## tetragonal Al4Mg in I4/m
DFT (LDA) results
unit cell volume (10 atoms): 168.3 Å³